Sn2Ir (space group Fm-3m)
functional: r2SCAN meta-GGA
incompressibility: 129 GPa

AlZnNaS3 (space group Cc)
functional: r2SCAN meta-GGA
incompressibility: 55 GPa

FeBa2O3Br (space group P4/nmm)
functional: r2SCAN+U+rVV10
incompressibility: 59 GPa

C14H9Cu2N5S2 (space group P-1)
functional: r2SCAN+rVV10
incompressibility: 26 GPa